Crystal  Space group  Method  Result
UO2  Fm-3m  optB88-vdW  volume of the conventional unit cell (12 atoms) 159.4 Å³
CdPt5Pd2  I4/mmm  r²SCAN+D3(BJ)  volume of the conventional unit cell 244.9 Å³; number of formula units Z 2
rhombohedral ordered In0.5Ga0.5S  No. 160  PBE+D3(BJ)  volume of the conventional unit cell (hexagonal axes, 12 atoms) 284.0 Å³
orthorhombic Tl2Cu2SnSe4  No. 42  PBEsol  volume of the conventional unit cell 852.6 Å³; number of atoms in the cell 36
RhIr  I41/amd  r²SCAN  volume of the conventional unit cell (8 atoms) 111.4 Å³
orthorhombic In3Ga2P2As3  No. 44  r²SCAN  volume of the conventional unit cell 500.5 Å³; number of formula units Z 2
BaMg5Sb4  P-3m1  r²SCAN+rVV10  volume of the conventional unit cell 289.8 Å³; number of formula units Z 1
half-Heusler lithium zinc arsenide  No. 216  MS-PBEl  volume of the conventional unit cell (12 atoms) 208.4 Å³
monoclinic Pb3Cu8ZnO8  No. 3  r²SCAN+U  volume of the conventional unit cell 291.4 Å³; number of atoms in the cell 20
BiCl  C2/m  r²SCAN+rVV10  volume of the conventional unit cell 498.7 Å³; number of atoms in the cell 16; volume per atom 31.17 Å³
monoclinic In2GaAl3As6  No. 12  LDA  volume of the conventional unit cell (24 atoms) 465.7 Å³
orthorhombic W3CAs  No. 63  PET-OMAD-S (machine-learned potential)  volume of the conventional unit cell (20 atoms) 270.1 Å³
trigonal CoNiCu  No. 156  PET-OMat-S (machine-learned potential)  volume of the conventional unit cell (Z = 1) 33.40 Å³
CoCu5Sn6  R-3  r²SCAN  volume of the conventional unit cell (hexagonal axes, Z = 3) 655.0 Å³
CdAs2  Pna21  r²SCAN  volume of the conventional unit cell (Z = 4) 329.7 Å³
hexagonal platinum monoboride  No. 194  LDA  volume of the conventional unit cell 42.85 Å³; number of formula units Z 2
tetragonal MoRh2Al3  No. 123  PBEsol  volume of the conventional unit cell 82.35 Å³; number of formula units Z 1; volume per atom 13.73 Å³
tetragonal AgGa2AsS2  No. 119  r²SCAN+D4+SOC  volume of the conventional unit cell (12 atoms) 260.9 Å³
tetragonal TaGa2Al3  No. 115  mBEEF  volume of the conventional unit cell 99.53 Å³; number of formula units Z 1; volume per atom 16.59 Å³
orthorhombic calcium stannate  -  r²SCAN+rVV10  volume of the conventional unit cell 245.6 Å³; number of atoms in the cell 20
tetragonal Ag2HgO4  No. 88  PBEsol  volume of the conventional unit cell 354.9 Å³; number of formula units Z 4
hexagonal Bi2Si3O9  No. 176  r²SCAN  volume of the conventional unit cell (28 atoms) 385.8 Å³
hexagonal RbAgSe  No. 194  r²SCAN  volume of the conventional unit cell 178.1 Å³; number of atoms in the cell 6; volume per atom 29.69 Å³
rhombohedral Mg6Ga5N  No. 167  r²SCAN  volume of the conventional unit cell (hexagonal axes, Z = 6) 1290 Å³
In5As4Sb  I-4  MACE-MPA-0 (machine-learned potential)  volume of the conventional unit cell 618.3 Å³; number of formula units Z 2; volume per atom 30.92 Å³
monoclinic Y-114  No. 9  r²SCAN+U  volume of the conventional unit cell 708.8 Å³; number of formula units Z 4
rhombohedral PdPbF6  No. 166  SevenNet-l3i5 (machine-learned potential)  volume of the conventional unit cell (hexagonal axes, 24 atoms) 335.1 Å³; volume per atom 13.96 Å³
trigonal CSi2  No. 156  PBEsol  volume of the conventional unit cell (Z = 4) 153.2 Å³
cubic barium titanate  No. 221  PBEsol  volume of the conventional unit cell 63.21 Å³; number of atoms in the cell 5; volume per atom 12.64 Å³
tetragonal Pd4Se  No. 114  r²SCAN  volume of the conventional unit cell (10 atoms) 158.7 Å³
In2Al3N5  I-4m2  PBEsol  volume of the conventional unit cell (20 atoms) 245.7 Å³; volume per atom 12.28 Å³
cubic Ir3Ge7  No. 229  r²SCAN  volume of the conventional unit cell (Z = 4) 659.6 Å³